DFT results

Ca2In in Pnma / PET-MAD-S 1.6 (machine-learned potential) / volume of the unit cell: 384.1 Å³ / number of formula units Z: 4
In$_3$As$_2$S in P$\bar{3}$m1 / DFT-r2SCAN / volume of the unit cell (6 atoms): 135.4 Å³
BaSrCu2As2 in P-3m1 / DFT-r2SCAN / volume of the unit cell (6 atoms): 142.0 Å³ / volume per atom: 23.67 Å³
BaNiF$_6$ in R$\bar{3}$ / PBEsol+U / volume of the unit cell (hexagonal axes, 24 atoms): 332.6 Å³
SnSi2O6 in C222 / MACE-MPA-0 (machine-learned potential) / volume of the unit cell: 296.7 Å³ / number of atoms in the cell: 18 / volume per atom: 16.49 Å³
beta-tin-type InSb in I$\bar{4}$m2 / DFT-PBEsol / volume of the unit cell: 106.9 Å³ / number of formula units Z: 2
TiW in Pm$\bar{3}$m / DFT-PBE / volume of the unit cell (Z = 1): 32.10 Å³
RbPdTe in C2/m / r2SCAN+rVV10 / volume of the unit cell (Z = 4): 387.2 Å³
LaHf$_4$Zn$_8$ in P4/mmm / DFT-r2SCAN / volume of the unit cell: 238.6 Å³ / number of atoms in the cell: 13
AgIrPt$_4$Al$_8$ in P2/m / rev-vdW-DF2 / volume of the unit cell: 219.4 Å³ / number of formula units Z: 1
CaFeC in P4/nmm / WC / volume of the unit cell (Z = 2): 94.47 Å³
Mg$_2$GeSnN$_4$ in Pc / PET-OMAD-S (machine-learned potential) / volume of the unit cell: 205.7 Å³ / number of atoms in the cell: 16
Zr$_2$AgAl in Pmmm / DFT (LDA) / volume of the unit cell (Z = 1): 73.37 Å³
YHfGe$_2$N$_5$ in P$\bar{1}$ / DFT-r2SCAN / volume of the unit cell (18 atoms): 231.7 Å³
stephanite (Ag$_5$SbS$_4$) / r2SCAN-L / volume of the unit cell (Z = 4): 861.6 Å³
Ba$_2$Zr$_2$S$_5$ in P4/mmm / DFT (LDA) / volume of the unit cell: 219.2 Å³ / number of formula units Z: 1
TiNbPd$_{14}$ in P4/mmm / DFT-r2SCAN / volume of the unit cell: 240.0 Å³ / number of formula units Z: 1
rocksalt VC / rVV10 / volume of the unit cell (8 atoms): 73.11 Å³
TaW3S4Se4 in Imm2 / HSE06+D3(BJ) / volume of the unit cell (Z = 2): 437.7 Å³
Dy2CuAu in Fm-3m / DFT-r2SCAN / volume of the unit cell: 353.8 Å³ / number of atoms in the cell: 16
Fe$_3$Pt$_2$PdNi$_6$ in Pmm2 / EAM (force field) / volume of the unit cell: 141.4 Å³ / number of formula units Z: 1 / volume per atom: 11.78 Å³
Cd3HgTe4 in R3m / PET-OMat-S (machine-learned potential) / volume of the unit cell (hexagonal axes): 876.6 Å³ / number of formula units Z: 3
Sr2RuAlO6 in Fm-3m / DFT-PBEsol (remark: not the ground state) / volume of the unit cell (40 atoms): 451.7 Å³ / volume per atom: 11.29 Å³
InAlGa4As6 in P3m1 / GFN1-xTB (tight binding) / volume of the unit cell (Z = 1): 284.5 Å³